Calculations on YPd2Sn [Fm-3m] with DFT (PBEsol) yield a modulus of rigidity of 23 GPa and a Young's modulus of 66 GPa. With DFT (r2SCAN), we obtain for Cu6FeSnS8 [F-43m] a modulus of rigidity of 24.0 GPa, a Young's modulus of 65.5 GPa, a Poisson's ratio ν of 0.37, a density of 4.57 g/cc, a K of 82.7 GPa and a universal anisotropy of 0.90. With DFT (r2SCAN), we obtain for Ge2Ru3O10 [Cmmm] a modulus of rigidity of 111 GPa and a Young's modulus of 291 GPa. With r²SCAN+rVV10, we obtain for C₇H₅CuN₅O₃ [P1̄] a modulus of rigidity of 8.8 GPa, a Young's modulus of 22.9 GPa, a Poisson's ratio ν of 0.30, a density of 2.07 g/cc, a K of 13.9 GPa and a universal anisotropy of 7.5. Calculations on IrRu₂Ba₃O₉ [R3̄m] with DFT (r2SCAN) yield a modulus of rigidity of 47 GPa and a Young's modulus of 125 GPa. Calculations on PtTi₂ [I4/mmm] with DFT (r2SCAN) yield a modulus of rigidity of 78.7 GPa, a Young's modulus of 205 GPa, a Poisson's ratio ν of 0.30, a density of 10.1 g/cc, a K of 173 GPa and a universal anisotropy of 0.35. With DFT (r2SCAN), we obtain for Cs₃GdP₂O₈ [P2₁] a modulus of rigidity of 16.5 GPa, a Young's modulus of 43.4 GPa, a Poisson's ratio ν of 0.32, a density of 4.54 g/cc, a K of 39.6 GPa and a universal anisotropy of 0.08. With DFT (r2SCAN), we obtain for SnGaMgS₄ [Imma] a modulus of rigidity of 31.8 GPa, a Young's modulus of 83.4 GPa, a Poisson's ratio ν of 0.31, a density of 3.82 g/cc, a K of 73.4 GPa and a universal anisotropy of 0.37. With DFT (r2SCAN), we obtain for Au₃Ag₂Mg [Cmmm] a modulus of rigidity of 28.5 GPa, a Young's modulus of 79.1 GPa, a Poisson's ratio ν of 0.39, a density of 13.3 g/cc, a K of 116 GPa and a universal anisotropy of 1.4. Calculations on Au₅NiMg₆ [Cmmm] with DFT (r2SCAN) yield a modulus of rigidity of 31.6 GPa, a Young's modulus of 85.2 GPa, a Poisson's ratio ν of 0.35, a density of 9.75 g/cc, a K of 92.5 GPa and a universal anisotropy of 3.9. With r²SCAN+U, we obtain for MoNbSnO₆ [P4₂nm] a modulus of rigidity of 88.4 GPa, a Young's modulus of 233 GPa, a Poisson's ratio ν of 0.32, a density of 6.17 g/cc, a K of 212 GPa and a universal anisotropy of 2.2. With DFT (r2SCAN), we obtain for LiTa6Nb12C15S6 [P-31m] a modulus of rigidity of 86 GPa and a Young's modulus of 209 GPa. Calculations on CoDy₂Ge₂ [C2/m] with DFT (r2SCAN) yield a modulus of rigidity of 60.8 GPa, a Young's modulus of 151 GPa, a Poisson's ratio ν of 0.24, a density of 8.96 g/cc, a K of 96.4 GPa and a universal anisotropy of 0.11. Calculations on Th2Zr3Ge4 [P21/c] with DFT (r2SCAN) yield a modulus of rigidity of 69 GPa and a Young's modulus of 172 GPa. Calculations on Mg₈Y₃Ca [P3m1] with DFT (r2SCAN) yield a modulus of rigidity of 26.9 GPa, a Young's modulus of 66.2 GPa, a Poisson's ratio ν of 0.23, a density of 2.61 g/cc, a K of 41.2 GPa and a universal anisotropy of 0.13. Calculations on Ni₄BaAs₂ [R3̄m] with DFT (r2SCAN) yield a modulus of rigidity of 27.8 GPa, a Young's modulus of 76.7 GPa, a Poisson's ratio ν of 0.38, a density of 7.54 g/cc, a K of 107 GPa and a universal anisotropy of 44. With r²SCAN+rVV10, we obtain for CdPrCsTe₃ [Cmcm] a modulus of rigidity of 12.5 GPa, a Young's modulus of 31.2 GPa, a Poisson's ratio ν of 0.24, a density of 5.50 g/cc, a K of 19.0 GPa and a universal anisotropy of 1.6. Experiment gives CdPrCsTe3 (Cmcm) a density of 5.515 g/cm³ (orthorhombic, calculated from X-ray cell). Calculations on Ba6Sr21O26 [I4mm] with DFT (r2SCAN) yield a modulus of rigidity of 49 GPa and a Young's modulus of 123 GPa. Calculations on Al₃Zn₉Mo₂ [P3̄m1] with DFT (r2SCAN) yield a modulus of rigidity of 60.3 GPa, a Young's modulus of 154 GPa, a Poisson's ratio ν of 0.27, a density of 6.45 g/cc, a K of 113 GPa and a universal anisotropy of 0.21. Calculations on InLa₂ [P6̄m2] with DFT (r2SCAN) yield a modulus of rigidity of 20 GPa and a Young's modulus of 51 GPa. Calculations on ZnTc₂Si₃ [C2] with DFT (r2SCAN) yield a modulus of rigidity of 134 GPa and a Young's modulus of 334 GPa. Calculations on Cd₄Au₂K [P4₂/mnm] with DFT (PBEsol) yield a modulus of rigidity of 19 GPa and a Young's modulus of 51 GPa. With DFT (r2SCAN), we obtain for In₄Mg₆La [P6̄m2] a modulus of rigidity of 17.6 GPa, a Young's modulus of 46.9 GPa, a Poisson's ratio ν of 0.33, a density of 4.56 g/cc, a K of 46.5 GPa and a universal anisotropy of 2.0. Calculations on NiBiO₃ [R3̄] with r²SCAN+U yield a modulus of rigidity of 48.8 GPa, a Young's modulus of 131 GPa, a Poisson's ratio ν of 0.34, a density of 8.35 g/cc, a K of 137 GPa and a universal anisotropy of 0.35. With DFT (r2SCAN), we obtain for Mg₂LaLi [P4₂/mmc] a modulus of rigidity of 21 GPa and a Young's modulus of 53 GPa. Calculations on Dy₃Si₂O₆Cl₅ [C2/m] with DFT (r2SCAN) yield a modulus of rigidity of 30.6 GPa, a Young's modulus of 78.7 GPa, a Poisson's ratio ν of 0.29, a density of 4.39 g/cc, a K of 59.4 GPa and a universal anisotropy of 1.4. Calculations on Mg₃BaGeN₄ [Cm] with DFT (r2SCAN) yield a modulus of rigidity of 74.7 GPa, a Young's modulus of 184 GPa, a Poisson's ratio ν of 0.23, a density of 4.58 g/cc, a K of 113 GPa and a universal anisotropy of 0.11. With DFT (r2SCAN), we obtain for MoNF [Pmma] a modulus of rigidity of 108 GPa and a Young's modulus of 282 GPa. With DFT (r2SCAN), we obtain for TcSn₄Ti₁₄CeO₄₀ [P1̄] a modulus of rigidity of 97 GPa and a Young's modulus of 248 GPa. Calculations on SrFeRhSi2 [I-4m2] with DFT (r2SCAN) yield a modulus of rigidity of 62.2 GPa, a Young's modulus of 148 GPa, a Poisson's ratio ν of 0.19, a density of 5.69 g/cc, a K of 72.3 GPa and a universal anisotropy of 0.73. With DFT (r2SCAN), we obtain for GaZn₅Ni₄ [C2/m] a modulus of rigidity of 49.8 GPa, a Young's modulus of 132 GPa, a Poisson's ratio ν of 0.33, a density of 8.05 g/cc, a K of 128 GPa and a universal anisotropy of 0.61. Calculations on InZn₂PdSr [Imm2] with DFT (r2SCAN) yield a modulus of rigidity of 18.4 GPa, a Young's modulus of 50.1 GPa, a Poisson's ratio ν of 0.36, a density of 6.69 g/cc, a K of 59.9 GPa and a universal anisotropy of 0.72.